DFT results

With SevenNet-0 (machine-learned potential), we obtain for Ta3Ag (Pm-3n) a conventional cell volume of 146.2 Å³ and a number of atoms in the cell of 8. Calculations on LiSbF6 (P-31c) with GGA-PBE yield a cell volume of 225.4 Å³ and a number of atoms in the cell of 16. With BEEF-vdW, we obtain for TaMoTe4 (Amm2) a unit-cell volume (12 atoms) of 335.0 Å³. With r²SCAN, we obtain for LiCaAlH6 (P312) a volume of the conventional unit cell of 92.97 Å³, a number of atoms in the cell of 9 and a volume per atom of 10.33 Å³. With GGA-PBE, we obtain for CsI (P6_3/mmc) a cell volume V of 2602 Å³ and a number of atoms in the cell of 16. Calculations on PrAlO3 (Pm-3m) with SevenNet-l3i5 (machine-learned potential) yield a volume of the conventional unit cell (5 atoms) of 54.41 Å³ and a volume per atom of 10.88 Å³. Calculations on KNa2Be3Sb3 (P-62m) with HSEsol yield a cell volume (9 atoms) of 221.1 Å³. With PET-MAD-S 1.6+D3(BJ) (machine-learned potential), we obtain for GaVO4 (C2/m) a unit cell volume of 270.3 Å³, a number of formula units Z of 4 and a volume per atom of 11.26 Å³. Calculations on paramelaconite (Cu4O3) with PBE0 yield a cell volume of 336.0 Å³, a number of atoms in the cell of 28 and a volume per atom of 12.00 Å³. Calculations on NaMn3Ti4O12 (Im-3) with r²SCAN yield a unit-cell volume (40 atoms) of 412.0 Å³. With vdW-DF2, we obtain for NbCo3 (P6_3mc) a volume of the unit cell of 317.0 Å³, a number of atoms in the cell of 24 and a volume per atom of 13.21 Å³. With r²SCAN, we obtain for MgK2SnS4 (P-42m) a unit-cell volume of 239.3 Å³ and a number of formula units Z of 1.